* ZrRuCoGa (F-43m, #216): PBEsol+DMFT γ 1.228 mJ/(mol K²)
* MgIrCuZn (Pmmm): DFT (r2SCAN) distance to the convex hull 39 meV/atom, E_coh 3.80 eV per atom, electronic density of states at the Fermi level N(EF) 0.25 per eV per atom, unrenormalized Sommerfeld coefficient γ0 2.40 mJ/(mol K²), density ρ 10.42 g/cm^3, E_form (SOC) -0.237 eV per atom
* HfFe2Si2 (Pbcm, #57): DFT (r2SCAN) distance to the convex hull 0.0 meV/atom, E_coh 5.54 eV per atom, electronic density of states at the Fermi level N(EF) 0.49 per eV per atom, unrenormalized Sommerfeld coefficient γ0 5.70 mJ/(mol K²), density ρ 8.75 g/cm^3, E_form (SOC) -0.536 eV per atom
* Hf2TiSi6 (C222, #21): PBEsol+DMFT γ 8.307 mJ/(mol K²)
* FeCo2Al4 (I4/mmm, #139): PBEsol+DMFT γ 17.654 mJ/(mol K²)
* amorphous Zr50Hf30La20 oxynitride with 15% N: r²SCAN+rVV10 (remark: a learned potential made the glass) phonon contribution to the entropy at 300 K 2.50 k_B per atom, zero point energy EZP 64.3 meV/atom
* Cr2(CN2)3 (R-3c, #167): DFT (r2SCAN) volume V at T = 300 K 11.19 Å³ per atom, density at 300 K 3.02 g/cm^3, bulk modulus K0 in the static approximation 90 GPa, bulk modulus B at 0 K 88 GPa, bulk modulus B at 300 K 88 GPa, heat capacity at constant pressure (T = 300 K) 169 J/(mol K)
* Li2As (P-62c, #190): DFT (r2SCAN) distance to the convex hull 0.0 meV/atom, E_coh 2.75 eV per atom, electronic density of states at the Fermi level N(EF) 0.17 per eV per atom, unrenormalized Sommerfeld coefficient γ0 1.20 mJ/(mol K²), density ρ 3.15 g/cm^3
* PdAlO2 (P63/mmc, #194): PBEsol+DMFT γ 1.404 mJ/(mol K²)
* TiTaWAl (P4mm): PBEsol+DMFT γ 6.384 mJ/(mol K²)
* Ge13Si18P (Pm): DFT (r2SCAN) distance to the convex hull 34 meV/atom, E_coh 4.29 eV per atom, electronic density of states at the Fermi level N(EF) 0.09 per eV per atom, unrenormalized Sommerfeld coefficient γ0 7.0 mJ/(mol K²), density ρ 3.66 g/cm^3
* RhCoAl2 (P4/mmm, #123): PBEsol+DMFT γ 4.900 mJ/(mol K²)
* AlTe (C2/m, #12): r²SCAN+rVV10 entropy of lattice vibrations at 50 K 12.0 J/(mol K), entropy of lattice vibrations at 100 K 28.2 J/(mol K), entropy of lattice vibrations at 200 K 53.4 J/(mol K), entropy of lattice vibrations at 298 K 71.0 J/(mol K), entropy of lattice vibrations at 600 K 104.2 J/(mol K), entropy of lattice vibrations at 1000 K 129.2 J/(mol K)
* V2Pt3Zn (P4/mmm, #123): PBEsol+DMFT γ 11.742 mJ/(mol K²)
* Zr4ZnSi (P4/mcc, #124): DFT (r2SCAN) distance to the convex hull 23 meV/atom, E_coh 5.31 eV per atom, electronic density of states at the Fermi level N(EF) 0.97 per eV per atom, unrenormalized Sommerfeld coefficient γ0 13.68 mJ/(mol K²), density ρ 6.42 g/cm^3
* Sc4In3Al (P4/mmm): DFT (r2SCAN) distance to the convex hull 6 meV/atom, E_coh 3.89 eV per atom, electronic density of states at the Fermi level N(EF) 0.54 per eV per atom, unrenormalized Sommerfeld coefficient γ0 10.16 mJ/(mol K²), density ρ 5.32 g/cm^3
* YIn2Al (P4/mmm, #123): DFT (r2SCAN) distance to the convex hull 55 meV/atom, E_coh 3.58 eV per atom, electronic density of states at the Fermi level N(EF) 0.45 per eV per atom, unrenormalized Sommerfeld coefficient γ0 4.24 mJ/(mol K²), density ρ 6.32 g/cm^3
* amorphous Mg44Al34B14Si8 oxide: r²SCAN+rVV10 (remark: a learned potential made the glass) phonon contribution to the entropy at 300 K 1.71 k_B per atom, zero point energy EZP 91.5 meV/atom
* MgHfN2 (R-3m, #166): DFT-PBEsol lowest zone-center optical phonon frequency (negative if imaginary) 163.6 cm^-1, linear CTE α_avg (300 K) 8.348 ppm/K, linear thermal expansivity normal to the c-axis at 300 K 7.530 ppm/K, linear thermal expansion coefficient parallel to the c axis at 300 K 9.983 ppm/K, overall Grueneisen parameter (T = 300 K) 1.717, heat capacity at constant pressure (300 K) 76.88 J/(mol K)
* Ti2FeNiIr2Al2 (P-4m2, #115): DFT (r2SCAN) distance to the convex hull 0.0 meV/atom, E_coh 5.84 eV per atom, electronic density of states at the Fermi level N(EF) 0.41 per eV per atom, unrenormalized Sommerfeld coefficient γ0 7.76 mJ/(mol K²), density ρ 10.03 g/cm^3, E_form (SOC) -0.820 eV per atom
* Ti6NiC4 (Cmcm, #63): DFT (r2SCAN) distance to the convex hull 18 meV/atom, E_coh 6.60 eV per atom, electronic density of states at the Fermi level N(EF) 0.31 per eV per atom, unrenormalized Sommerfeld coefficient γ0 8.0 mJ/(mol K²), density ρ 5.14 g/cm^3
* CaCuIn5 (P4/mmm): r²SCAN, harmonic upper bound over lower bound of the lowest forbidden phonon frequency range (DFT-r2SCAN, 1 if there is none) 1.19, ZPVE (r²SCAN) 19.1 meV/atom, harmonic vibrational entropy at 298 K from r2SCAN 318.5 J/(mol K)
* Na2MgMnF6 (P21/c, #14): a learned potential, harmonic, at constant volume, on a structure that the potential relaxed and DFT didn't MLIP harmonic CV(298 K) 215 J/(mol K)
* SrZn2 (I41/amd, #141): DFT (r2SCAN) distance to the convex hull 0.0 meV/atom, E_coh 1.82 eV per atom, electronic density of states at the Fermi level N(EF) 0.75 per eV per atom, unrenormalized Sommerfeld coefficient γ0 5.28 mJ/(mol K²), density ρ 4.77 g/cm^3
* LaNi9Ge2 (I41/amd, #141): DFT (r2SCAN) distance to the convex hull 8 meV/atom, E_coh 4.76 eV per atom, electronic density of states at the Fermi level N(EF) 0.58 per eV per atom, unrenormalized Sommerfeld coefficient γ0 16.3 mJ/(mol K²), density ρ 8.80 g/cm^3
* Ag2Ga2GeO6 (C2/m): DFT (r2SCAN) Cv(50 K) 40 J/(mol K), Cv(100 K) 87 J/(mol K), Cv(200 K) 164 J/(mol K), Cv(298 K) 209 J/(mol K), Cv(600 K) 254 J/(mol K), Cv(1000 K) 267 J/(mol K)
* YAgHfS4 (Imma, #74): DFT (r2SCAN) entropy of lattice vibrations at 50 K 31.5 J/(mol K), entropy of lattice vibrations at 100 K 81.9 J/(mol K), entropy of lattice vibrations at 200 K 168.7 J/(mol K), entropy of lattice vibrations at 298 K 230.3 J/(mol K), entropy of lattice vibrations at 600 K 347.2 J/(mol K), entropy of lattice vibrations at 1000 K 434.7 J/(mol K)
* La3Mg3IrAu2 (P-62m, #189): DFT (r2SCAN) distance to the convex hull 26 meV/atom, E_coh 4.10 eV per atom, electronic density of states at the Fermi level N(EF) 0.79 per eV per atom, unrenormalized Sommerfeld coefficient γ0 16.74 mJ/(mol K²), density ρ 8.08 g/cm^3, E_form (SOC) -0.677 eV per atom
* La2NiLiSn4 (Amm2, #38): PBEsol+DMFT γ 7.952 mJ/(mol K²)
* Pb-alloyed Cu11Sb3 (Pb site fraction 3/6 on the Sb sublattice): DFT (r2SCAN) relative volume change upon formation from the pure elements -7.74 %, heat of formation (ΔH_form) 0.135 eV/atom, E(compound) − E(competing phases) 0.13 eV/atom
* Ba2Ga3Si2 (C2/m, #12): DFT (r2SCAN) distance to the convex hull 102 meV/atom, E_coh 3.55 eV per atom, electronic density of states at the Fermi level N(EF) 0.42 per eV per atom, unrenormalized Sommerfeld coefficient γ0 6.93 mJ/(mol K²), density ρ 4.98 g/cm^3
* V4Se5S3 (Cm): PBEsol+DMFT γ 39.88 mJ/(mol K²)